Crystal & Space group & System & Theory & Remark & Result & expt. \\
\hline
BaAgS$_2$O$_8$ & P-1, #2 & - & DFT-r2SCAN & - & largest spin magnetic moment in an atom-centered sphere 0.50 μB & - \\
V$_2$Cu$_5$O$_9$ & P-6m2, #187 & - & r2SCAN+U & the magnetic order is undecided & maximum local magnetic moment 0.64 μB; saturation magnetization 0.00 T; energy advantage of parallel spin alignment over the best alternative arrangement -23 meV per magnetic atom & - \\
Cr$_5$RbSe$_8$ & C2/m, #12 & at 600 K & DFT-r2SCAN & - & force from third-order IFCs as % of that from second-order IFCs at classical thermal displacements 24; percentage contribution of four-phonon processes to the scattering of heat-carrying phonons 23; Wigner coherence term as a percentage of total κ$_L$ 17 & - \\
La6SbS5 & C2/m & - & r2SCAN+rVV10 & - & nearest-neighbour La–S distance 2.87 Å; nearest-neighbour La–Sb distance 3.12 Å & - \\
ZnCrTeO6 & P-31c & - & DFT-r2SCAN & - & local magnetic moment on Cr 1.67 μB & - \\
Sn$_4$Pd$_2$Rh & C2/m, #12 & - & DFT-r2SCAN & - & E$_f$ -0.40 eV/atom & - \\
Ti2AlRh & P4/mmm & - & DFT-r2SCAN & - & wavenumber of the lowest-lying optical phonon at the Brillouin zone centre (negative if imaginary) 135.0 1/cm & - \\
ordered Ge$_{0.3125}$Si$_{0.6875}$ & Cm, #8 & C$_{Ge}$, site 2a at 0.53 0 0.61, in the growth that favours it most & r2SCAN with HSE06 band edges & - & E$_{form}$ at the VBM (q = 0) 2.25 eV & - \\
NaCaIn4N4 & P2/m & - & r2SCAN+rVV10 & - & E$_f$ -0.30 eV/atom & - \\
monoclinic PdSe$_2$ & - & - & DFT-HSE06 & - & calculated minimum direct band gap 0.75 eV; calculated band-gap energy (incl. SOC) 0.70 eV & PdSe2 (distorted pyrite-type orthorhombic, Pbca): band gap 0.4 eV \\
C$_{12}$H$_{10}$Cu$_3$I$_3$N$_6$ & P-1, #2 & - & r2SCAN + spin-orbit coupling & - & valence-band spin splitting 0.00 meV; k-linear spin-splitting coefficient of the valence band 0.00 eV Å; spin splitting Δ$_{CB}$ 0.00 meV; coefficient α of the linear-in-k spin splitting in the conduction band 0.00 eV Å & - \\
Bi$_3$La$_4$Te (0 0 1) surface & I4/mmm, #139 & - & RPBE & - & non-dissociative N$_2$ adsorption energy with the RPBE functional -0.14 eV & - \\